DFT results

NpO8P2Rb2 (P-3) by r2SCAN shifted to the HSE06 gap -> refractive index n (λ → ∞) 1.59, high-frequency dielectric constant 2.51, n at 589 nm 1.60, optical birefringence (λ → ∞) 0.002, optical birefringence at 589 nm 0.001, Abbe number (νd) 53
Hg5Se4Te2Zn (P3m1) by PET-OMAD-S (machine-learned potential) -> bulk modulus 47 GPa
germanium monosulfide (GeS) (Ama2) by hybrid DFT (HSE06) -> calculated energy band gap 0.82 eV; vs expt.: GeS (orthorhombic): band gap 1.6 eV (indirect)
IrRh2 (P-3m1) by DFT (r2SCAN) -> plasma frequency 9.46 eV, square root of the mean-square Fermi velocity 6.74 ×10⁵ m/s, resistivity–mean free path product (ρλ) 3.89 ×10⁻¹⁶ Ω m², minimum plasma energy ħω_p 8.95 eV, plasma frequency along the direction where it is highest 9.70 eV, resistivity–mean free path product along the best axis 3.62 ×10⁻¹⁶ Ω m²
As4Nd2O9 (P-1) by DFT (r2SCAN) -> high-frequency dielectric constant 3.75, optical refractive index 1.94, refractive index anisotropy (Δn) 0.070, below-bandgap Fresnel reflectance 0.102, αel 27.2 Å³ per formula unit, highest infrared-active longitudinal optical mode frequency 846 cm⁻¹
barium zirconate (BaZrO3) (I4/mcm), oxygen-site vacancy (V_O), site at 0 0 0.25, multiplicity 4, Wyckoff letter a by r2SCAN with HSE06 band edges (remark: further charges may be stable) -> number of unpaired electrons in the +2 charge state 0.00, number of unpaired electrons in the +1 charge state 1, number of unpaired electrons in the 0 charge state 0.00
Ru2Te2Y7 (Imm2) by DFT (r2SCAN) -> C44 31.4 GPa, C55 39.5 GPa, C66 40.0 GPa
CuRhTi4 (Cmmm) by DFT (r2SCAN) -> avg. Bader vol. (Rh) 22.6 Å³, avg. Bader vol. (Cu) 16.8 Å³
Al2La2O9SrTi (P3c1), silver at an interstitial site (Ag_i) by r2SCAN, against HSE06's band edges -> donor ionisation energy (EC − ED) 0.68 eV, depth of the defect's deepest level from the nearer band edge 1.76 eV
AlGaIn4P6 (P3m1) by GFN1-xTB (tight binding) -> lowest Γ-point phonon frequency excluding acoustic modes (imaginary reported as negative) 32.51 cm⁻¹
FeIrRuSi (F-43m) by DFT (r2SCAN) -> real relative permittivity (n² − k²) at 633 nm 19, imaginary dielectric function ε2(633 nm) 21
F6NaTlW (P-31c) by r2SCAN+U -> Nv at 300 K 1.9e+20 per cm³, spacing between the uppermost valence band and the next one of like spin 0.01 eV, energy spacing ΔE between the α- and β-spin valence-band tops 2.26 eV